| crystal | symmetry | case | theory | remark | result |
|---|---|---|---|---|---|
| (0 1 0)-oriented monoclinic As4Se4 surface | P21/c | - | HSE06, as a correction to r2SCAN+rVV10 | - | surface HSE06 ionisation potential (IP) 5.44 eV; depth of the HSE06 conduction band edge below the vacuum level at the most stable surface 3.94 eV |
| (0 0 1)-oriented tetragonal Bi3O2S3 surface | I4/mmm | - | HSE06, as a correction to r2SCAN+rVV10 | - | surface HSE06 ionisation potential (IP) 4.99 eV; surface electron affinity (EA) from the HSE06 hybrid functional 4.15 eV |
| (0 0 1)-oriented tetragonal Pb2BrClF2 surface | P4/nmm | - | HSE06, as a correction to r2SCAN+rVV10 | - | surface HSE06 ionisation potential (IP) 7.73 eV; surface electron affinity (EA) from the HSE06 hybrid functional 3.97 eV |
| (0 0 1)-oriented tetragonal Zr3CaSr2O9 surface | P4/mmm | - | HSE06, as a correction to r2SCAN+rVV10 | a learned potential puts a cut that couldn't be used 0.48 J/m² lower; the crystal distorts in a learned potential | surface HSE06 ionisation potential (IP) 5.52 eV; surface electron affinity (EA) from the HSE06 hybrid functional 0.64 eV |
| (11-20)-oriented rhombohedral In4CdSb4Se surface | R3m | - | HSE06, as a correction to r2SCAN+rVV10 | - | surface HSE06 ionisation potential (IP) 4.75 eV; depth of the HSE06 conduction band edge below the vacuum level at the most stable surface 4.27 eV |
| NaAlTe3 | P21/c | (100) surface | HSE06, as a correction to r2SCAN+rVV10 | - | surface HSE06 ionisation potential (IP) 5.39 eV; surface electron affinity (EA) from the HSE06 hybrid functional 3.72 eV |
| (0 1 0)-oriented orthorhombic SnRb2O2S surface | Cmcm | against: Si | HSE06, as a correction to r2SCAN+rVV10 | - | surface HSE06 ionisation potential (IP) 5.92 eV; surface electron affinity (EA) from the HSE06 hybrid functional 2.44 eV |
| (11-22)-oriented hexagonal Cs2Pb2CO3TeF2 surface | P-6m2 | - | HSE06, as a correction to r2SCAN | about 0.7 eV less on a face of like energy | surface HSE06 ionisation potential (IP) 4.05 eV; surface electron affinity (EA) from the HSE06 hybrid functional 2.14 eV |
| CaPbI4 | C2/m | (100) surface | HSE06, as a correction to r2SCAN+rVV10 | - | surface HSE06 ionisation potential (IP) 6.49 eV; depth of the HSE06 conduction band edge below the vacuum level at the most stable surface 3.17 eV |
| BiV4O8(AsO4)3 | P-4 | (001) surface | HSE06, as a correction to r2SCAN+rVV10 | the crystal distorts in a learned potential | surface HSE06 ionisation potential (IP) 9.68 eV; depth of the HSE06 conduction band edge below the vacuum level at the most stable surface 7.07 eV |